Compound & Space group & Functional & Result \\
\hline
CsPd₂Cl₅ & Pnma, orthorhombic & r2SCAN+rVV10 & electron density-of-states effective mass 5.2 m₀; electron effective density of states (Nc) at room temperature 3e+20 per cm³; energy difference between the first and second conduction bands 0.00 eV; hole eff. mass 11 m₀; hole DOS mass mdh 12 m₀; hole effective density of states (Nv) at room temperature 1.1e+21 per cm³ \\
RbFeF₃ & Cmmm, orthorhombic & r2SCAN+U & electron density-of-states effective mass 22 m₀; electron effective density of states (Nc) at room temperature 2.6e+21 per cm³; energy separation to the next conduction band of the same spin 0.14 eV; hole DOS mass mdh 29 m₀; hole effective density of states (Nv) at room temperature 3.9e+21 per cm³; energy offset ΔE to the next same-spin valence band 1.93 eV \\
ordered Cs₀.₅Li₀.₅NdSe₂ & Cmcm, orthorhombic & r2SCAN+rVV10 & electron density-of-states effective mass 0.67 m₀; electron effective density of states (Nc) at room temperature 1.4e+19 per cm³; energy difference between the first and second conduction bands 0.01 eV; hole eff. mass 1.3 m₀; hole DOS mass mdh 3.6 m₀; hole effective density of states (Nv) at room temperature 1.7e+20 per cm³ \\
RaSr₃Br₈ & I4/mmm, tetragonal & r2SCAN+rVV10 & electron density-of-states effective mass 0.36 m₀; electron effective density of states (Nc) at room temperature 5.3e+18 per cm³; energy difference between the first and second conduction bands 0.33 eV; hole eff. mass 1.0 m₀; hole DOS mass mdh 2.8 m₀; hole effective density of states (Nv) at room temperature 1.2e+20 per cm³ \\
Fr₂KYbCl₆ & Fm3̄m, cubic & r2SCAN+rVV10 & electron density-of-states effective mass 7.7 m₀; electron effective density of states (Nc) at room temperature 5.4e+20 per cm³; energy separation to the next conduction band of the same spin 4.73 eV; separation between the spin-up and spin-down conduction band minima 4.82 eV; hole eff. mass 6.0 m₀; hole DOS mass mdh 4.2 m₀ \\
SrAuF₆ & C2/m, monoclinic & r2SCAN & electron density-of-states effective mass 3.4 m₀; electron effective density of states (Nc) at room temperature 1.6e+20 per cm³; energy separation to the next conduction band of the same spin 0.25 eV; hole eff. mass 8.9 m₀; hole DOS mass mdh 16 m₀; hole effective density of states (Nv) at room temperature 1.5e+21 per cm³ \\
GdHS & P63/mmc & r2SCAN & electron density-of-states effective mass 0.53 m₀; electron effective density of states (Nc) at room temperature 9.7e+18 per cm³; energy separation to the next conduction band of the same spin 0.33 eV; hole eff. mass 0.37 m₀; hole DOS mass mdh 0.63 m₀; hole effective density of states (Nv) at room temperature 1.3e+19 per cm³ \\
Nd₂GeO₅ & P2₁/c, monoclinic & r2SCAN & electron density-of-states effective mass 0.47 m₀; electron effective density of states (Nc) at room temperature 8e+18 per cm³; energy difference between the first and second conduction bands 0.37 eV; hole eff. mass 6.6 m₀; hole DOS mass mdh 6.1 m₀; hole effective density of states (Nv) at room temperature 3.8e+20 per cm³ \\
BaMg2(BO3)2 & P-1 & r2SCAN & electron density-of-states effective mass 0.52 m₀; electron effective density of states (Nc) at room temperature 9.4e+18 per cm³; energy difference between the first and second conduction bands 1.61 eV; hole eff. mass 6.6 m₀; hole DOS mass mdh 11 m₀; hole effective density of states (Nv) at room temperature 8.6e+20 per cm³ \\
RbOsH₂Cl₈ & P1̄, triclinic & r2SCAN+rVV10 & electron density-of-states effective mass 14 m₀; electron effective density of states (Nc) at room temperature 1.3e+21 per cm³; energy separation to the next conduction band of the same spin 0.05 eV; hole eff. mass 8.4 m₀; hole DOS mass mdh 9.3 m₀; hole effective density of states (Nv) at room temperature 7.1e+20 per cm³ \\
MgAlNpO₆ & P3̄1c, trigonal & r2SCAN & electron density-of-states effective mass 17 m₀; electron effective density of states (Nc) at room temperature 1.8e+21 per cm³; energy difference between the first and second conduction bands 0.00 eV; hole eff. mass 2.7 m₀; hole DOS mass mdh 2.8 m₀; hole effective density of states (Nv) at room temperature 1.2e+20 per cm³ \\
C₁₁H₁₀N₄O₃S₂ & P1̄, triclinic & r2SCAN+rVV10 & electron density-of-states effective mass 11 m₀; electron effective density of states (Nc) at room temperature 8.6e+20 per cm³; energy difference between the first and second conduction bands 0.01 eV; hole eff. mass 11 m₀; hole DOS mass mdh 10 m₀; hole effective density of states (Nv) at room temperature 7.9e+20 per cm³ \\